DFT results

r2SCAN+D3(BJ) run on tetragonal O [P42/mnm], under 8 GPa pressure finished: largest spin moment on one atom = 0.831 μB, median energy of the optical transitions = 15.12 eV
SCAN+rVV10 run on trigonal NiRe2O8 [P-3], two-up, one-down spin sequence finished: largest spin moment on one atom = 1.700 μB, energy relative to the parallel start = -0.003 meV per Ni atom
vdW-DF-cx run on cubic Rb2NaCrCl6 [Fm-3m] finished: largest spin moment on one atom = 2.899 μB
r2SCAN+D3(BJ) run on Rb2SrCaAs2 [P-4m2], Si substituting for As, 1 in 8 (remark: doubtful: differences from other cells or methods may come from unequal k-meshes, smearings or other settings) finished: largest spin moment on one atom = 0.202 μB